Calculated properties

1. Al4P2AsSb (Pmm2): SevenNet-l3i5 (machine-learned potential) conventional cell volume 189.0 Å³, number of formula units Z 1
2. Hf₂Ni₂AlBi (I-42d): DFT-r2SCAN volume of the unit cell (24 atoms) 443.3 Å³